First-principles data

compound; symmetry; theory; elastic constant C44 [GPa]; elastic constant C55 [GPa]; elastic constant C66 [GPa]
Y-Zr-Ir-In compound Y2ZrIr2In3; Amm2, orthorhombic; r2SCAN; 38.5; 55.0; 62.5